DFT results

[DFT (PBEsol)] Ag5Si (C2/m, monoclinic): cell volume = 195.3 Å³, number of atoms in the cell = 12, volume per atom = 16.28 Å³
[DFT (PBE)] Sc6AlN7 (R-3m): cell volume (hexagonal axes, Z = 3) = 464.3 Å³, volume per atom = 11.05 Å³
[rSCAN] Fe3PdC (Pm-3m, cubic): cell volume (Z = 1) = 57.65 Å³
[PET-OMat-S (machine-learned potential)] VPt3 (Fmmm, orthorhombic): cell volume = 238.9 Å³, number of formula units Z = 4
[MACE-MPA-0 (machine-learned potential)] SnHf3O8 (Immm, orthorhombic): cell volume (24 atoms) = 305.7 Å³
[DFT (r2SCAN)] Zr2Ir (I4/mcm, tetragonal): cell volume (Z = 4) = 244.7 Å³
[DFT (r2SCAN)] Mn2Rh3Bi (P-3m1): cell volume (Z = 2) = 188.2 Å³
[DFT (r2SCAN)] SnZrGe2O8 (P-42m): cell volume = 128.2 Å³, number of atoms in the cell = 12
[DFT (r2SCAN)] Fe2InCrSe6 (P21/m, monoclinic): cell volume = 490.2 Å³, number of formula units Z = 2, volume per atom = 24.51 Å³
[hybrid DFT (HSE06)] MgLiVO4 (Cmcm, orthorhombic): cell volume = 299.8 Å³, number of atoms in the cell = 28
[MACE-MPA-0 (machine-learned potential)] MgYO4 (Cm, monoclinic): cell volume (Z = 2) = 152.0 Å³
[hybrid DFT (HSE06)] CuScTe2 (P3m1, trigonal): cell volume (Z = 1) = 105.0 Å³, volume per atom = 26.25 Å³
[N12] In3TiAl2Sb6 (Pmm2, orthorhombic): cell volume (Z = 1) = 383.2 Å³, volume per atom = 31.94 Å³
[DFT (r2SCAN)] Ag4Au3Sn2 (C2/m, monoclinic): cell volume (Z = 2) = 336.8 Å³
[DFT (PBE)] TiO2 (P3221, trigonal): cell volume (9 atoms) = 181.4 Å³
[rSCAN] PbRuO3 (P21/m, monoclinic): cell volume (Z = 2) = 130.3 Å³, volume per atom = 13.03 Å³
[r²SCAN+rVV10] Li3AgS2 (Ibam, orthorhombic): cell volume (24 atoms) = 407.8 Å³, volume per atom = 16.99 Å³
[SCAN+rVV10] RbLiZrF6 (P312, trigonal): cell volume (Z = 1) = 149.1 Å³
[DFT (r2SCAN)] Mg2Y3In (P-3m1, trigonal): cell volume (6 atoms) = 162.2 Å³
[DFT (r2SCAN)] Si2(CN2)N2 (P42/m, tetragonal): cell volume = 257.3 Å³, number of atoms in the cell = 14
[DFT (r2SCAN)] YCuSb (R3m, rhombohedral): cell volume (hexagonal axes, 45 atoms) = 994.9 Å³
[r²SCAN+rVV10] AuTlAs (P21/c, monoclinic): cell volume (Z = 4) = 289.8 Å³, volume per atom = 24.15 Å³
[vdW-DF3-opt1] Pd5P (Cmme, orthorhombic): cell volume (Z = 4) = 351.5 Å³
[DFT (PBEsol)] Pt5O8 (F-43m, cubic): cell volume = 691.5 Å³, number of atoms in the cell = 52
[DFT (PBEsol)] Zr3IrCoNiAl3 (P-62m, hexagonal): cell volume = 287.5 Å³, number of formula units Z = 2, volume per atom = 15.97 Å³
[DFT (r2SCAN)] Nb3N (C2/m, monoclinic): cell volume (Z = 2) = 119.8 Å³, volume per atom = 14.98 Å³
[DFT (r2SCAN)] B2 ScCo: cell volume (2 atoms) = 30.90 Å³, volume per atom = 15.45 Å³
[DFT (r2SCAN)] Sc7NbV8O32 (C2, monoclinic): cell volume (Z = 2) = 992.6 Å³
[DFT (PBE)] HfZrN2 (P-6m2): cell volume = 47.76 Å³, number of formula units Z = 1
[r²SCAN+U] Li6CoF8 (Fm-3m, cubic): cell volume (60 atoms) = 544.8 Å³
[MACE-MPA-0 (machine-learned potential)] AuInSeTe (R3m, rhombohedral): cell volume (hexagonal axes, 12 atoms) = 395.3 Å³, volume per atom = 32.94 Å³
[DFT (r2SCAN)] MgNi2Pb (Fm-3m, cubic): cell volume = 241.9 Å³, number of atoms in the cell = 16